Simulation summary

In7AlAs8 in P-42m was studied in r2SCAN+rVV10, where its bulk modulus B0 equals 62 GPa.

Within r2SCAN, a (001)-oriented surface of YIrSi2 in Immm (YSi2 termination above 2 Ir) is found to have an E_surf of 1.6 J m-2.

Sr9Ni7O21 in R-3c was studied in r2SCAN+U, quasi-harmonic to first order, where its orientation-averaged CLTE at 300 K calculated with r²SCAN+U equals 9.3 ppm/K, its linear expansion coefficient α averaged over 300–1000 K using r2SCAN with a Hubbard U correction equals 10.6 ppm/K, its thermodynamic Grüneisen parameter at 300 K from r2SCAN with a Hubbard U correction equals 1.19 and its (∂p/∂T)_V (300 K, r2SCAN+U) equals 3.10 MPa/K.

Holes in YAuPb in F-43m was studied in HSE06 with spin–orbit coupling, where its Seebeck coefficient at 300 K and a carrier concentration of 1e+18 cm⁻³ equals -30 uV/K, its Seebeck coefficient at 300 K and a carrier concentration of 1e+19 cm⁻³ equals -25 uV/K, its Seebeck coefficient at 300 K and a carrier concentration of 1e+20 cm⁻³ equals 30 uV/K and its Seebeck coefficient at 300 K and a carrier concentration of 1e+21 cm⁻³ equals 18 uV/K.

Within r2SCAN, Si on Al's site next to Si on Al's site in alpha-Al2O3 in R-3c is found to have an E_bind (positive = bound) for (Si_Al-Si_Al)^+2 from Si_Al^+1 + Si_Al^+1 of -0.44 eV and an E_bind (positive = bound) for (Si_Al-Si_Al)^-2 from Si_Al^-1 + Si_Al^-1 of 2.05 eV.

Within r2SCAN, SrAgScS3 in P21/m is found to have a root-mean-square displacement of scandium atoms along a at 298 K of 0.094 Å, an rms displacement of Sc along the b axis at 298 K of 0.089 Å, a root mean square atomic displacement (Sc, ∥ c, 298 K) of 0.094 Å, a root-mean-square displacement of sulfur atoms along a at 298 K of 0.110 Å, an rms displacement of S along the b axis at 298 K of 0.093 Å and a root mean square atomic displacement (S, ∥ c, 298 K) of 0.096 Å.

BaSrGeO4 in P212121 (at T = 300 K) was studied in r2SCAN, where its frequency at which the normalised accumulated lattice thermal conductivity reaches 50% equals 46 cm^-1 and its frequency at which the normalised accumulated lattice thermal conductivity reaches 90% equals 210 cm^-1.

FeP2O7 in P21/m was studied in r2SCAN+U, where its iron 3d density of states at the Fermi energy per eV per iron atom equals 0.074, its phosphorus 3p density of states at the Fermi energy per eV per phosphorus atom equals 0.006 and its oxygen 2p density of states at the Fermi energy per eV per oxygen atom equals 0.52.

Sr4ZnIr3O12 in P-1 was studied in r2SCAN, where its plasma frequency ωp equals 0.88 eV, its √⟨v_F²⟩ equals 1.63 ×10⁵ m/s, its electrical resistivity times electron MFP equals 113 ×10⁻¹⁶ Ω m², its ħω_p,min equals 0.66 eV, its highest plasma frequency ωp in any direction equals 1.17 eV and its ρ × λ (best axis) equals 76.3 ×10⁻¹⁶ Ω m².

RhSnSb in P21/c was studied in r2SCAN, where its unscreened free-electron (Drude) plasma energy equals 3.09 eV, its minimum Drude plasma frequency over polarization directions equals 2.72 eV, its lowest plasmon energy ħω_pl equals 16.07 eV, its solar absorptance αs (opaque) equals 51 %, its visible transmittance T_vis at a film thickness of 10 nm equals 19 % and its hyperbolic window width equals 0.00 eV.

Ba3Ir2O9 in R-3c was studied in r2SCAN, where its site magnetic moment (max.) equals 0.95 Bohr magnetons, its μ_0M_s equals 0.00 T and its energy gain of the FM state over the most stable alternative spin configuration equals -80 meV per magnetic atom.

Within r2SCAN, MgSi in P21/m is found to have a volume per atom of 19 Å³/atom.

Within r2SCAN with spin–orbit coupling, electrons in dehydroxylated pyrophyllite (Al2Si4O11) in P-1 is found to have a maximum PF/τ at 300 K of 3.0 ×10¹⁰ W/(m K² s), a maximum PF/τ at 600 K of 8.3 ×10¹⁰ W/(m K² s) and a maximum PF/τ at 900 K of 15 ×10¹⁰ W/(m K² s).

Within r2SCAN, CaAuCd in Pnma is found to have a volume per atom of 24 Å³/atom.

Within r2SCAN, ErCoGe in Pnma is found to have a N(EF) of 0.39 per eV per atom.

dittmarite-type KMgPO4·H2O was studied in r2SCAN shifted to the HSE06 gap, where its refractive index n (λ → ∞) equals 1.56, its optical dielectric constant equals 2.42, its index of refraction at 589 nm equals 1.57, its birefringence in the long-wavelength limit equals 0.017, its birefringence (λ = 589 nm) equals 0.017 and its Vd equals 85.